Computed values

potassium nickel osmium oxide KNiOs₂O₈ (space group C2/m, #12)
functional: r2SCAN+U
mean Bader charge on potassium atoms: 0.88 e
mean Bader charge on nickel atoms: 1.41 e
mean Bader charge on osmium atoms: 2.52 e
mean Bader charge on oxygen atoms: -0.92 e

Fr2SiSb2 (space group Ibam)
functional: r2SCAN+rVV10
mean Bader charge on francium atoms: 0.72 e
mean Bader charge on silicon atoms: 0.10 e
mean Bader charge on antimony atoms: -0.77 e

potassium thallium telluride K₃TlTe₂ (space group Ibam, #72)
functional: r2SCAN+rVV10
mean Bader charge on potassium atoms: 0.78 e
mean Bader charge on thallium atoms: 0.25 e
mean Bader charge on tellurium atoms: -1.29 e

Sr₄P₂Te (space group Fd3̄m, #227)
functional: r2SCAN+rVV10
mean Bader charge on strontium atoms: 1.44 e
mean Bader charge on phosphorus atoms: -2.11 e
mean Bader charge on tellurium atoms: -1.54 e

BaSr2OsO6(O2) (space group P2/m)
functional: r2SCAN
mean Bader charge on barium atoms: 1.63 e
mean Bader charge on strontium atoms: 1.64 e
mean Bader charge on osmium atoms: 2.90 e
mean Bader charge on oxygen atoms: -0.98 e

potassium magnesium vanadium fluoride K₃Mg₂VF₉ (space group P3̄m1, #164)
functional: r2SCAN+U
mean Bader charge on potassium atoms: 0.89 e
mean Bader charge on magnesium atoms: 1.79 e
mean Bader charge on vanadium atoms: 1.61 e
mean Bader charge on fluorine atoms: -0.87 e

lanthanum tin phosphide La₆SnP₄ (space group Cmcm, #63)
functional: r2SCAN+rVV10
mean Bader charge on lanthanum atoms: 1.51 e
mean Bader charge on tin atoms: -1.86 e
mean Bader charge on phosphorus atoms: -1.80 e

niobium gold indium carbide Nb₄AuInC₂ (space group P6̄m2, #187)
functional: r2SCAN
mean Bader charge on niobium atoms: 1.35 e
mean Bader charge on gold atoms: -1.08 e
mean Bader charge on indium atoms: -0.53 e
mean Bader charge on carbon atoms: -1.90 e

calcium vanadium fluoride CaV₂F₁₂ (space group P1̄, #2)
functional: r2SCAN+rVV10
mean Bader charge on calcium atoms: 1.72 e
mean Bader charge on vanadium atoms: 2.63 e
mean Bader charge on fluorine atoms: -0.58 e

Mg-Ti-Ir compound Mg₅TiIr₆ (space group Immm, #71)
functional: r2SCAN
mean Bader charge on magnesium atoms: 1.62 e
mean Bader charge on titanium atoms: 1.62 e
mean Bader charge on iridium atoms: -1.62 e

strontium platinum gallium silicide SrPtGa₂Si (space group Imm2, #44)
functional: r2SCAN
mean Bader charge on strontium atoms: 1.37 e
mean Bader charge on platinum atoms: -1.33 e
mean Bader charge on gallium atoms: 0.03 e
mean Bader charge on silicon atoms: -0.10 e

strontium lanthanum rhodium oxide SrLaRhO₄ (space group I4mm, #107)
functional: r2SCAN
mean Bader charge on strontium atoms: 1.59 e
mean Bader charge on lanthanum atoms: 2.11 e
mean Bader charge on rhodium atoms: 1.33 e
mean Bader charge on oxygen atoms: -1.26 e

Na(O₂)₄ (space group R3̄m, #166)
functional: r2SCAN
mean Bader charge on sodium atoms: 0.90 e
mean Bader charge on oxygen atoms: -0.11 e

LiFeP₂O₇ (space group C2, #5)
functional: r2SCAN+U
mean Bader charge on lithium atoms: 0.93 e
mean Bader charge on iron atoms: 2.07 e
mean Bader charge on phosphorus atoms: 3.90 e
mean Bader charge on oxygen atoms: -1.54 e

Y-Ni-Cu compound YNi₃Cu₂ (space group P6/mmm, #191)
functional: r2SCAN
mean Bader charge on yttrium atoms: 1.76 e
mean Bader charge on nickel atoms: -0.38 e
mean Bader charge on copper atoms: -0.31 e

Fe-Sn compound Fe₃Sn₂ (space group Pnma, #62)
functional: r2SCAN
mean Bader charge on iron atoms: 0.03 e
mean Bader charge on tin atoms: -0.05 e